First-principles data

| Crystal | Symmetry | Method | Conventional cell volume (Z = 2) [Å³] |
|---|---|---|---|
| TiAlNb$_{5}$Ru$_{7}$ | Amm2, #38 | PET-OMAD-S (machine-learned potential) | 419.7 |